Calculated properties

crystal, space group, theory, result, measured
monoclinic Ga2Al4P3As3, Cm, r²SCAN, lattice constant a 20.46 Å; lattice constant b 3.942 Å; lattice constant c 6.826 Å, -
rhombohedral Cd2Zn5S5Te2, R3m, r²SCAN, lattice constant a 4.058 Å; lattice constant c 69.82 Å; density 4.839 g/cm³; mean distance to the nearest neighbour 2.430 Å, -
orthorhombic Pb4SnS3Se2, Imm2, GGA-PBEsol, lattice constant a 4.205 Å; lattice constant b 5.964 Å; lattice constant c 21.06 Å; density 7.558 g/cm³; mean distance to the nearest neighbour 2.942 Å, -
B35 FeGe, -, GGA-PBEsol, lattice constant a 4.914 Å; lattice constant c 3.987 Å; density 7.675 g/cm³; mean distance to the nearest neighbour 2.449 Å; mean distance from Fe to its 10 nearest neighbours 2.453 Å, "a = 5.003 Å (hexagonal, X-ray diffraction)"